Calculated properties

[r²SCAN+rVV10] Cl4 Mg1 Rb2 (space group I4/mmm): cell volume V (Z = 2) = 394.2 Å³
[r²SCAN+D3(BJ)] SbScSeSTe (space group Cm): cell volume V (Z = 4) = 539.0 Å³
[r²SCAN] Ni5 Ta1 Zn4 (space group P4/mmm): cell volume V (Z = 1) = 120.7 Å³, volume per atom = 12.07 Å³
[optPBE-vdW] Ca1 Mn1 Se2 (space group R-3m) (remark: not the ground state): cell volume V (hexagonal axes) = 280.7 Å³, number of formula units Z = 3
[r²SCAN] C1 Cr2 Zn1 (space group R-3m): cell volume V (hexagonal axes) = 131.0 Å³, number of formula units Z = 3, volume per atom = 10.92 Å³
[PBE+D3] Cl1 Li1 (space group P63mc): cell volume V (Z = 2) = 80.35 Å³
[PET-OMAD-S (machine-learned potential)] Si7Sn (space group I-42m): cell volume V (16 atoms) = 344.1 Å³
[r²SCAN] Ag6 F12 Rh1 (space group R-3): cell volume V (hexagonal axes, Z = 3) = 829.4 Å³
[r²SCAN] Ag2 Al1 F6 K1 (space group Fm-3m): cell volume V = 585.5 Å³, number of formula units Z = 4
[r²SCAN] Ca3 Pd2 Zn2 (space group Pbcm): cell volume V (Z = 4) = 631.1 Å³
[MACE-MPA-0+D3(BJ) (machine-learned potential)] Cd2 Mg1 S4 Zn1 (space group P3m1): cell volume V = 184.5 Å³, number of formula units Z = 1
[rev-vdW-DF2] Ag2BrI (space group P63mc): cell volume V = 236.5 Å³, number of formula units Z = 2
[r²SCAN+rVV10] Pt1 Sn1 Te4 (space group P2/m): cell volume V = 169.7 Å³, number of atoms in the cell = 6, volume per atom = 28.29 Å³
[LDA] Pb4CdSTe4 (space group R-3m): cell volume V (hexagonal axes, 30 atoms) = 899.2 Å³
[PBEsol] Pb5 S5 Se1 Sn1 (space group Pm): cell volume V (Z = 1) = 308.6 Å³, volume per atom = 25.72 Å³
[LDA] In1 Pd9 Sb2 (space group P-3m1): cell volume V = 185.5 Å³, number of formula units Z = 1